At the PBE+U level, RbFeMo2O8 in P-3m1 shows a unit-cell volume (12 atoms) of 224.5 Å³ and a volume per atom of 18.71 Å³.

According to LDA, Na2GeO3 in Cmc2_1 has a unit-cell volume of 316.7 Å³ and a number of formula units Z of 4.

According to PET-OMAD-S (machine-learned potential), In3GaP3As in Amm2 has a unit-cell volume of 395.6 Å³ and a number of formula units Z of 2.

At the r2SCAN level, BaHg3 in P6_3/mmc shows a unit-cell volume of 243.7 Å³, a number of formula units Z of 2 and a volume per atom of 30.46 Å³.

At the PBEsol level, BaZrAsPO8 in Cm shows a unit-cell volume of 369.4 Å³, a number of atoms in the cell of 24 and a volume per atom of 15.39 Å³.

According to PBEsol, LaPtSb in P-6m2 has a unit-cell volume of 74.03 Å³ and a number of atoms in the cell of 3.

According to PET-OMat-S (machine-learned potential), SnC6Si in P3m1 has a unit-cell volume of 75.30 Å³ and a number of formula units Z of 1.

At the PBEsol level, CaPbZr2S6 in Pmm2 shows a unit-cell volume of 249.6 Å³ and a number of atoms in the cell of 10.